Na₂MgSiSe₄ (space group C2, no. 5) by r2SCAN => magnetic moment 0.00 μB per atom
C₁₆H₁₆NOP (space group P2₁, no. 4) by r2SCAN+rVV10 => electron effective mass 17.00 electron masses
PbGeS₃ (space group P2₁/c, no. 14) by r2SCAN+rVV10 => computed least direct gap 2.29 eV, computed band gap with spin-orbit coupling 2.10 eV; vs observed: band gap 2.57 eV (monoclinic), band gap 2.4 eV (monoclinic)
Sn₂As₂Te₅ (space group Cm, no. 8) by r2SCAN => formation energy -0.06 eV per atom